Computed values

crystal  space group  functional  result
IrGe  C2/m  optPBE-vdW  unit-cell volume 266.7 Å³; number of atoms in the cell 16; volume per atom 16.67 Å³
antiperovskite Sc3InN  Pm-3m  LDA  unit cell volume (Z = 1) 83.18 Å³
Ti2S2SeTe  Pm  r2SCAN+D3(BJ)  conventional cell volume 133.3 Å³; number of formula units Z 1; volume per atom 22.21 Å³
Hf6Co8Ir8Si7  Fm-3m  r²SCAN  unit cell volume (116 atoms) 1593 Å³
Ti4NiPd  P4/mmm  HSE06  volume of the conventional unit cell 90.76 Å³; number of formula units Z 1
BaCaCdSb2  Cmc2_1  r2SCAN+rVV10  volume of the conventional unit cell (Z = 4) 656.6 Å³
Ti4NbN5  I4/mmm  MACE-MPA-0 (machine-learned potential)  unit cell volume (20 atoms) 196.9 Å³; volume per atom 9.846 Å³
GeTiO4  Cmmm  PBE  volume of the conventional unit cell (Z = 2) 123.0 Å³; volume per atom 10.25 Å³
NaF (sodium fluoride)  P6_3/mmc  PET-MAD-S 1.6 (machine-learned potential)  unit cell volume (4 atoms) 59.07 Å³; volume per atom 14.77 Å³
Pb3CdSe3Te  R3m  GFN1-xTB (tight binding)  unit cell volume (hexagonal axes, Z = 3) 639.6 Å³; volume per atom 26.65 Å³
KAuTe2  P4/mbm  r2SCAN+rVV10  cell volume (Z = 2) 261.4 Å³; volume per atom 32.67 Å³
ScRuRhGa  F-43m  r²SCAN  cell volume (16 atoms) 236.8 Å³
ordered Sn0.5Ge0.5Pb2  Cm  AM05  conventional cell volume 453.3 Å³; number of atoms in the cell 12
Mg2Sc6O  Fm-3m  r²SCAN  unit cell volume 754.9 Å³; number of atoms in the cell 36
Nb4W  I4/m  HSE06  conventional cell volume 173.5 Å³; number of formula units Z 2
ordered Hg0.5Zn0.5S  P6_3mc  PBEsol  conventional cell volume (8 atoms) 176.8 Å³; volume per atom 22.10 Å³
Na3Be2F8  R-3m  r²SCAN  cell volume V (hexagonal axes, 39 atoms) 427.0 Å³
ZnSiO3  Pnma  PBEsol  unit cell volume 166.4 Å³; number of formula units Z 4
WCo2  Fd-3m  r²SCAN  cell volume (24 atoms) 294.6 Å³
Ti3C  Immm  SevenNet-0 (machine-learned potential)  volume of the conventional unit cell 115.2 Å³; number of formula units Z 2
ordered BeTe0.5Se0.5  P-4m2  HSEsol  unit cell volume 77.04 Å³; number of atoms in the cell 4; volume per atom 19.26 Å³
Pd7Ge3Si  P-6m2  PBEsol  unit-cell volume (Z = 1) 166.0 Å³
ZnIn2SnO6  R3  r²SCAN  unit cell volume (hexagonal axes) 363.5 Å³; number of formula units Z 3
Ga3AlAs2Sb2  Cmm2  PET-OMAD-S (machine-learned potential)  cell volume 410.3 Å³; number of atoms in the cell 16